Simulation summary

Q: What does MACE-MPA-0 (machine-learned potential) give for NaBaCeAsO6 (F-43m)?
A: The cell volume (Z = 4) is 557.0 Å³ and the volume per atom is 13.92 Å³.

Q: What does Stillinger-Weber (force field) give for Zn2Hg2SeTe3 (P3m1)?
A: The cell volume is 236.6 Å³, the number of formula units Z is 1 and the volume per atom is 29.57 Å³.

Q: What does r2SCAN give for CsAgS (P-6m2)?
A: The cell volume is 88.72 Å³ and the number of formula units Z is 1.

Q: What does r2SCAN+rVV10 give for Ag4CuI5 (I-4)?
A: The cell volume (Z = 2) is 656.4 Å³.

Q: What does LAK give for pyrochlore La2Hf2O7?
A: The cell volume is 1280 Å³ and the number of atoms in the cell is 88.

Q: What does OFR2 give for Ni (Fm-3m)?
A: The cell volume (4 atoms) is 41.55 Å³.

Q: What does PET-MAD-S 1.6 (machine-learned potential) give for Sn2SiGe (Imm2)?
A: The cell volume is 449.9 Å³, the number of formula units Z is 4 and the volume per atom is 28.12 Å³.

Task: estimate the LDA result for RbScS2 (R-3m).
Answer: cell volume (hexagonal axes, Z = 3) 272.1 Å³ and volume per atom 22.68 Å³

Q: What does LDA give for γ-TiAl (P4/mmm)?
A: The cell volume (2 atoms) is 30.63 Å³.

Task: estimate the MACE-MPA-0+D3(BJ) (machine-learned potential) result for ZnSnO3 (C2/m).
Answer: cell volume (20 atoms) 263.0 Å³

Q: What does rVV10 give for TiWS3Se (P3m1)?
A: The cell volume (Z = 1) is 118.6 Å³ and the volume per atom is 19.76 Å³.

Task: estimate the PBEsol result for Ba8Au2P2TeSeS2 (Pm).
Answer: cell volume 565.7 Å³ and number of formula units Z 1

Task: estimate the PBEsol result for TiCoNi2Al2 (Amm2).
Answer: cell volume 146.8 Å³ and number of atoms in the cell 12

Task: estimate the r2SCAN result for BaSrYNbO6 (I-4).
Answer: cell volume (Z = 2) 292.2 Å³

Q: What does rSCAN give for Rb2CO3 (P63/mcm)?
A: The cell volume is 204.7 Å³, the number of atoms in the cell is 12 and the volume per atom is 17.06 Å³.

Q: What does SevenNet-0 (machine-learned potential) give for PbGeSe4 (Cmmm)?
A: The cell volume is 345.2 Å³ and the number of atoms in the cell is 12.

Q: What does r2SCAN+D3(BJ) give for ZrSn2S6 (P-31m)?
A: The cell volume is 209.8 Å³ and the number of formula units Z is 1.

Task: estimate the PBEsol result for NaZnGa8 (C2/m).
Answer: cell volume 389.2 Å³ and number of formula units Z 2

Q: What does r2SCAN+rVV10 give for Ni3PtSe8 (R-3m)?
A: The cell volume (hexagonal axes, Z = 3) is 724.0 Å³.

Task: estimate the r2SCAN+rVV10 result for Zn4In3Ga3As6Te4 (P1).
Answer: cell volume 525.8 Å³ and number of formula units Z 1

Q: What does PET-MAD-S 1.6 (machine-learned potential) give for Cd7ZnS8 (P3m1)?
A: The cell volume is 394.1 Å³ and the number of formula units Z is 1.

Q: What does r2SCAN give for Ba3Au2Zn2 (Immm)?
A: The cell volume (Z = 2) is 442.1 Å³.

Task: estimate the r2SCAN+D3(BJ) result for Ag2ZnF5 (Cmcm).
Answer: cell volume 485.8 Å³ and number of atoms in the cell 32

Task: estimate the WC result for ZrTaAlC (P63mc).
Answer: cell volume 123.4 Å³ and number of formula units Z 2

Q: What does PBEsol give for HfZr4In (P4/mmm)?
A: The cell volume (Z = 1) is 131.8 Å³.

Q: What does PBEsol give for Sr2SnTiO6 (P4/mmm)?
A: The cell volume (Z = 1) is 126.2 Å³ and the volume per atom is 12.62 Å³.

Q: What does revTPSS give for Zr5Ge3 (P63/mcm)?
A: The cell volume (16 atoms) is 311.0 Å³ and the volume per atom is 19.44 Å³.

Q: What does vdW-DF3-opt2 give for La2TeI2 (R-3m)?
A: The cell volume (hexagonal axes, 15 atoms) is 567.6 Å³ and the volume per atom is 37.84 Å³.

Task: estimate the PBEsol result for BiSb3O8 (C2).
Answer: cell volume (24 atoms) 309.8 Å³

Q: What does r2SCAN give for RuAu (P4/nmm)?
A: The cell volume is 62.46 Å³ and the number of atoms in the cell is 4.

Q: What does PBEsol give for Cr4InAlC2 (P-6m2)?
A: The cell volume is 91.74 Å³, the number of formula units Z is 1 and the volume per atom is 11.47 Å³.

Q: What does HSE03 give for Ga2In2AsSb3 (R3m)?
A: The cell volume (hexagonal axes, 24 atoms) is 735.7 Å³ and the volume per atom is 30.66 Å³.